DFT results

Mn<sub>2</sub>Zr<sub>3</sub>Se<sub>8</sub> (C2/m); r2SCAN+rVV10; spacing between the uppermost valence band and the next one of like spin: 0.10 eV
Mn<sub>6</sub>O<sub>7</sub>F<sub>5</sub> (C2); r2SCAN+U; spacing between the uppermost valence band and the next one of like spin: 0.06 eV
MgMnSnCl<sub>6</sub> (P-31c); r2SCAN+U+rVV10; spacing between the uppermost valence band and the next one of like spin: 0.56 eV
Pa<sub>2</sub>PuO<sub>7</sub> (R-3m); r²SCAN; spacing between the uppermost valence band and the next one of like spin: 0.24 eV